Formula  Symmetry  Functional  Remark  Result
tetragonal BaAg2GeSi  I4mm, No. 107  r2SCAN  -  unit cell volume 223.8 Å³; number of atoms in the cell 10
tetragonal Mn5Tl2Al  I4/mmm, No. 139  PBEsol  not the ground state  unit cell volume 230.3 Å³; number of formula units Z 2; volume per atom 14.39 Å³